compound & space group & method & result \\
\hline
Al17 Pd8 Si4 & I4_1/a, tetragonal & DFT (r2SCAN) & unit cell volume (116 atoms) 1776 Å³; volume per atom 15.31 Å³ \\
Re4 Ta5 V1 & P4/mmm, tetragonal & DFT (PBEsol) & unit cell volume 158.1 Å³; number of atoms in the cell 10 \\
HfZr2S5Te & P1 & HSE06+D3 & unit cell volume 224.6 Å³; number of atoms in the cell 9 \\
half-Heusler LaPtBi & F-43m, cubic & LDA+U & unit cell volume (12 atoms) 317.3 Å³ \\
Ba1 Cl3 Rb1 & P4/mbm, tetragonal & PET-OMAD-S (machine-learned potential) & unit cell volume (Z = 2) 376.9 Å³ \\
magnesite (MgCO3) & - & DFT (PBEsol) & unit cell volume (hexagonal axes) 279.7 Å³; number of atoms in the cell 30 \\
Hf2 Se4 Ta1 Te2 & C2/m, monoclinic & r²SCAN+D3(BJ) & unit cell volume 473.3 Å³; number of formula units Z 2; volume per atom 26.29 Å³ \\
Co1 Pd1 & P-6m2, hexagonal & DFT (PBE) & unit cell volume (Z = 1) 26.72 Å³ \\